| Formula | Space group | Case | Theory | Result |
|---|---|---|---|---|
| Eu2O2Cl | P-3m1, trigonal | - | r2SCAN | energy above hull 0.0 meV/atom; cohesive energy 5.45 eV/atom; states at Fermi level 1.71 per eV per atom; unenhanced Sommerfeld coefficient 20.15 mJ/(mol K²); density 6.47 g/cm³ |
| Mg3CoCl8 | R-3m, rhombohedral | - | r2SCAN+U+rVV10 | vibrational entropy (50 K) 29 J/(mol K); vibrational entropy (100 K) 103 J/(mol K); vibrational entropy (200 K) 250 J/(mol K); vibrational entropy (298 K) 354 J/(mol K); vibrational entropy (600 K) 553 J/(mol K); vibrational entropy (1000 K) 704 J/(mol K) |
| CaCoSn | P4/nmm, tetragonal | - | PBEsol+DMFT | electronic heat capacity coefficient γ 16.266 mJ/(mol K²) |
| Ti6Nb3Fe2Co | Cmmm, orthorhombic | - | PBEsol+DMFT | electronic heat capacity coefficient γ 35.94 mJ/(mol K²) |
| KV2Br8 | C2/m, monoclinic | - | r2SCAN+U+rVV10 | energy above hull 110 meV/atom; states at Fermi level 0.50 per eV per atom; unenhanced Sommerfeld coefficient 12.9 mJ/(mol K²); density 3.36 g/cm³ |
| BaSrNb2O6 | Fm-3m, cubic | under 2.5 GPa | PBEsol+DMFT | electronic heat capacity coefficient γ 8.10 mJ/(mol K²) |
| Ti3Mo2Si3 | Amm2, orthorhombic | - | r2SCAN+DMFT at 600 K with a fixed double counting | magnetic ions' share of the states at the poorer edge of the gap by DMFT, taken as 0 if there is no gap or a wide band sets it 0.00 %; electronic heat capacity coefficient by DMFT 18.4 mJ/(mol K²) |
| Cu6GaSn | P-6m2 | - | r2SCAN | energy above hull 39 meV/atom; cohesive energy 3.70 eV/atom; states at Fermi level 0.30 per eV per atom; unenhanced Sommerfeld coefficient 5.60 mJ/(mol K²); density 9.01 g/cm³; formation energy with spin-orbit coupling -0.016 eV/atom |
| Y5Ge2O12 | C2/m, monoclinic | - | r2SCAN | isochoric heat capacity (50 K) 42 J/(mol K); isochoric heat capacity (100 K) 141 J/(mol K); isochoric heat capacity (200 K) 296 J/(mol K); isochoric heat capacity (298 K) 372 J/(mol K); isochoric heat capacity (600 K) 445 J/(mol K); isochoric heat capacity (1000 K) 464 J/(mol K) |
| Rb2TeSe4 | C2/m | - | r2SCAN+rVV10 | vibrational entropy (50 K) 65.8 J/(mol K); vibrational entropy (100 K) 149.8 J/(mol K); vibrational entropy (200 K) 257.6 J/(mol K); vibrational entropy (298 K) 324.8 J/(mol K); vibrational entropy (600 K) 445.2 J/(mol K); vibrational entropy (1000 K) 534.1 J/(mol K) |
| FrCs8 | I4/mmm, tetragonal | - | r2SCAN | energy above hull 0.0 meV/atom; states at Fermi level 1.29 per eV per atom; unenhanced Sommerfeld coefficient 27.27 mJ/(mol K²); density 1.93 g/cm³; formation energy with spin-orbit coupling -0.003 eV/atom |
| La3CrWO6S3 | P6_3/m, hexagonal | - | r2SCAN | vibrational entropy (50 K) 25 J/(mol K); vibrational entropy (100 K) 91 J/(mol K); vibrational entropy (200 K) 224 J/(mol K); vibrational entropy (298 K) 329 J/(mol K); vibrational entropy (600 K) 549 J/(mol K); vibrational entropy (1000 K) 721 J/(mol K) |